Simulation summary

Calculations on AgMnSe2 [P3m1] with DFT (r2SCAN) yield a Js of 0.54 T and a spin polarisation P(EF) of 100 %.
Calculations on TlMnCrO6 [C2] with r²SCAN+U yield a Js of 0.47 T.
With DFT (r2SCAN), we obtain for EuYSi2O7 [C2] a Js of 0.48 T.
Calculations on Ti5Rh4Ir [P4/mmm] with DFT (r2SCAN) yield a Js of 0.081 T and a spin polarisation P(EF) of -1 %.
Calculations on V3Cr3As2 [R32] with DFT (r2SCAN) yield a Js of 0.11 T and a spin polarisation P(EF) of 3 %.
Calculations on FrEu2Cr2F11 [I4/mmm] with r²SCAN+U yield a Js of 0.35 T and a spin polarisation P(EF) of 32 %.
Calculations on Rb4PaNp3O12 [C2/m] with DFT (r2SCAN) yield a Js of 0.071 T.
With r²SCAN+U+rVV10, we obtain for NbMoBr6Cl4 [P1] a Js of 0.034 T.
Calculations on Y3NpS4 [R-3m] with DFT (r2SCAN) yield a Js of 0.29 T and a spin polarisation P(EF) of 9 %.
With DFT (r2SCAN), we obtain for Fe3Ni4Rh [Pmma] a Js of 1.58 T and a spin polarisation P(EF) of -58 %.
With DFT (r2SCAN), we obtain for Na3Pb2TcO6 [C2/m] a Js of 0.14 T and a spin polarisation P(EF) of 100 %.
With DFT (r2SCAN), we obtain for Ce3Si2S8Br [C2/c] a Js of 0.035 T.